[HSEsol] Cs16Cu16TeSe15 (Fmm2): magnetic moment = 0.00 μB per formula unit
[r2SCAN] LiZr3P4 (Pm-3m): magnetic moment = 0.00 μB per formula unit
[r2SCAN] GdInO2 (P-1) (remark: the magnetic order is undecided): magnetic moment = 0.00 μB per formula unit
[r2SCAN+rVV10] Mg2CdS3 (Cc): magnetic moment = 0.00 μB per formula unit
[r2SCAN] MgAl2Si2 (P-3m1): magnetic moment = 0.00 μB per formula unit
[optB86b-vdW] TaI4Br (C2/m): magnetic moment = 0.00 μB per formula unit
[r2SCAN] Sn4Os3O14 (Pmn2_1): magnetic moment = 0.00 μB per formula unit
[r2SCAN] Y7Fe2Te2 (Imm2): magnetic moment = 0.00 μB per formula unit
[HSE06+D3] Be5SeS4 (R3m): magnetic moment = 0.00 μB per formula unit
[r2SCAN+U] Ti2(SO4)3 (P-1): magnetic moment = 2.00 μB per formula unit
[r2SCAN] Ca4V3O10 (I4/mmm) (remark: another spin order may be lower): magnetic moment = 2.98 μB per formula unit
[r2SCAN] Sc2MnFeO6 (Fm-3m) (remark: another spin order may be lower): magnetic moment = 7.07 μB per formula unit
[r2SCAN] NbVSi (I4/mmm): magnetic moment = 0.00 μB per formula unit
[r2SCAN+rVV10] BaZnSbF (P4/nmm): magnetic moment = 0.00 μB per formula unit
[PBEsol] LiMnN (Pmn2_1) (remark: other calculations of this phase find no net moment): magnetic moment = 0.90 μB per formula unit
[PBE+D3(BJ)] VNbAs2Br2 (Cm) (remark: another spin order may be lower): magnetic moment = 1.08 μB per formula unit